crystal	space group	case	theory	Ec(k) − E_VBM at zone-boundary k = (0.5, 0.5, 0) [eV]
ZnSnAs0.5Sb1.5	I-42d, tetragonal	chemically disordered alloy	DFT-HSE06	0.83